Calculated properties

orthorhombic WLa<sub>2</sub>N<sub>3</sub> (#71) | r²SCAN | energy above hull: 55 meV/atom | cohesive energy: 6.33 eV/atom | states at Fermi level: 0.38 per eV per atom | unenhanced Sommerfeld coefficient: 5.34 mJ/(mol K²) | density: 8.77 g/cm³ | formation energy with spin-orbit coupling: -1.292 eV/atom
Ca2Pd3P3 (Immm) | r²SCAN | energy above hull: 0.0 meV/atom | cohesive energy: 4.35 eV/atom | states at Fermi level: 0.26 per eV per atom | unenhanced Sommerfeld coefficient: 4.88 mJ/(mol K²) | density: 5.74 g/cm³
tetragonal SnMgPr (#139) | r²SCAN (remark: 4f levels left out) | energy above hull: 0.0 meV/atom | states at Fermi level: 0.42 per eV per atom | unenhanced Sommerfeld coefficient: 3.00 mJ/(mol K²) | density: 5.63 g/cm³ | formation energy with spin-orbit coupling: -0.701 eV/atom
Sr2NiWO6 (I4/m) | harmonic phonons (r2SCAN, with PBEsol+U's Born charges) | ratio of the lowest phonon gap's upper edge to its lower (1 if there is no gap) by r2SCAN: 1.22 | zero-point energy by r2SCAN: 59.9 meV per atom | vibrational entropy at 298 K by r2SCAN: 227 J/(mol K) | harmonic heat capacity at 298 K by r2SCAN: 198 J/(mol K)
tetragonal InIr<sub>4</sub>B<sub>4</sub> (#86) | r²SCAN | energy above hull: 55 meV/atom | cohesive energy: 6.39 eV/atom | states at Fermi level: 0.19 per eV per atom | unenhanced Sommerfeld coefficient: 4.05 mJ/(mol K²) | density: 13.21 g/cm³ | formation energy with spin-orbit coupling: -0.182 eV/atom
tetragonal Pt<sub>5</sub>ScSi (#123) | r2SCAN, harmonic | ratio of the lowest phonon gap's upper edge to its lower (1 if there is no gap) by r2SCAN: 1.09 | zero-point energy by r2SCAN: 31.0 meV per atom | vibrational entropy at 298 K by r2SCAN: 240.8 J/(mol K)
tetragonal AgNiPt<sub>4</sub> (#123), (1 1 0) face, 3.9 Å thin film | PBEsol+DMFT | electronic heat capacity coefficient γ: 35.904 mJ/(mol K²)
trigonal In<sub>3</sub>Ni<sub>2</sub> (#164) | PBEsol+DMFT | electronic heat capacity coefficient γ: 4.950 mJ/(mol K²)
tetragonal BaO<sub>2</sub> | r2SCAN, harmonic, at constant volume | harmonic heat capacity at 298 K by r2SCAN: 64.5 J/(mol K); vs observed: heat capacity 67.3 J/(mol K) (298.15 K)
cubic PtIrNb<sub>6</sub> (#200) | PBEsol | mean linear thermal expansion coefficient at 300 K: 5.937 10⁻⁶/K | mean Grüneisen parameter at 300 K: 1.732 | heat capacity at constant pressure at 300 K: 195.92 J/(mol K) | entropy at 298.15 K: 274.24 J/(mol K)
orthorhombic IrCoCrW (#47) | r²SCAN | energy above hull: 143 meV/atom | cohesive energy: 5.83 eV/atom | states at Fermi level: 0.76 per eV per atom | unenhanced Sommerfeld coefficient: 7.20 mJ/(mol K²) | density: 15.37 g/cm³ | formation energy with spin-orbit coupling: -0.008 eV/atom
orthorhombic UCrO<sub>4</sub> (#60) | r2SCAN+U | isochoric heat capacity (50 K): 15.0 J/(mol K) | isochoric heat capacity (100 K): 43.2 J/(mol K) | isochoric heat capacity (200 K): 90.6 J/(mol K) | isochoric heat capacity (298 K): 115.8 J/(mol K) | isochoric heat capacity (600 K): 139.2 J/(mol K) | isochoric heat capacity (1000 K): 145.8 J/(mol K)